First-principles data

According to r2SCAN+rVV10, Ca5BC4Cl3 (Cmcm, #63) has a unit-cell volume (Z = 4) of 985.9 Å³ and a volume per atom of 18.96 Å³. At the PET-MAD-S 1.6 (machine-learned potential) level, KLiCrO4 (I-4) shows a volume of the unit cell (14 atoms) of 241.2 Å³. At the MACE-MPA-0 (machine-learned potential) level, InLi (R-3m, #166) shows a volume of the unit cell (hexagonal axes, 6 atoms) of 130.3 Å³ and a volume per atom of 21.72 Å³. According to r²SCAN, RuCoCa2O6 (P21/c, #14) has a unit cell volume of 214.2 Å³, a number of formula units Z of 2 and a volume per atom of 10.71 Å³.